Computed values

We ran r2SCAN on TaFeCo4 (space group F-43m) and found that its electronic density of states near the Fermi level (within about 0.2 eV) is 0.992 states/eV per atom, its spin polarisation of the electronic states near the Fermi level is -60.01 % and its maximum local spin moment is 2.994 μ_B.